Simulation summary

crystal	symmetry	functional	remark	result
rock-salt NaCl	Fm-3m	r2SCAN, at 300 K with vibrations	-	unit cell volume 182.7 Å³; number of atoms in the cell 8
AuIn	P6$_3$/mmc, no. 194	DFT-PBEsol	-	unit cell volume (4 atoms) 87.58 Å³
iron platinum	Pm$\bar{3}$m, no. 221	MEAM (force field)	not the ground state	unit cell volume (Z = 1) 25.92 Å³
TaVW$_2$	P4/mmm, no. 123	DFT-r2SCAN	-	unit cell volume (4 atoms) 62.77 Å³; volume per atom 15.69 Å³